First-principles data

Calculations on CoO4S [#152] with HSE06 yield a calculated energy gap of 5.17 eV.
With HSE06, we obtain for AgFO4Ru [#12] a calculated energy gap of 0.54 eV.
Calculations on CdMgO6WZn [#146] with HSE06 yield a calculated energy gap of 4.24 eV.
With HSE06, we obtain for a chemically disordered alloy of BxCr1−xAs (x = 0.933) [#216] a calculated energy gap of 0.48 eV.